- InTa4S8 in P63/mmc: r2SCAN electrons per atom (filled shells, In 5s) 1.9, band centre from the Fermi level (filled shells, In 5s) -2.97 eV, electrons per atom (filled shells, In 5p) 0.8, electrons per atom (filled shells, Ta 5d) 3.9, electrons per atom (filled shells, S 3p) 4.4, band centre from the Fermi level (filled shells, S 3p) -3.50 eV